Y2ZnSb4 (P-4m2) | MS0 | volume of the unit cell (7 atoms): 181.0 Å³ | volume per atom: 25.86 Å³